SnSi3 (No. 156) was studied in r²SCAN+rVV10+SOC, where its unit cell volume equals 93.25 Å³ and its number of formula units Z equals 1.

Within PBE+D3(BJ), ordered In0.5Ga0.5S (No. 187) is found to have a unit cell volume of 190.8 Å³ and a number of atoms in the cell of 8.

Within r²SCAN, Zr4AlN5 (No. 166) is found to have a cell volume (hexagonal axes, 30 atoms) of 342.1 Å³ and a volume per atom of 11.40 Å³.

Na2Pb3HfS6 (No. 12) was studied in r²SCAN, where its unit-cell volume equals 573.8 Å³, its number of atoms in the cell equals 24 and its volume per atom equals 23.91 Å³.

Within LDA, MgYAu2 (No. 123) is found to have a unit cell volume of 76.81 Å³, a number of atoms in the cell of 4 and a volume per atom of 19.20 Å³.

Within PBE, titanium(IV) selenide (TiSe2) (No. 137) is found to have a unit cell volume of 129.3 Å³ and a number of formula units Z of 2.

Sr2ZrNbO6 (No. 123) was studied in PBEsol, where its volume of the unit cell (Z = 1) equals 135.5 Å³.

Within r²SCAN, Pd13Te3 (No. 227) is found to have a unit cell volume of 2092 Å³ and a number of atoms in the cell of 128.

Sr2ZnAsSb (P21/m) was studied in rev-vdW-DF2, where its unit-cell volume equals 314.1 Å³, its number of atoms in the cell equals 10 and its volume per atom equals 31.41 Å³.

Rb2PdS2 (Immm) was studied in PBE0, where its unit cell volume equals 265.9 Å³, its number of formula units Z equals 2 and its volume per atom equals 26.59 Å³.

ordered Sn0.2Ge0.8 (No. 160) was studied in MACE-MPA-0 (machine-learned potential), where its volume of the conventional unit cell (hexagonal axes) equals 768.2 Å³ and its number of atoms in the cell equals 30.

ZrSn3S6Te2 (P3m1) was studied in r²SCAN+D3(BJ), where its unit cell volume (12 atoms) equals 300.4 Å³ and its volume per atom equals 25.04 Å³.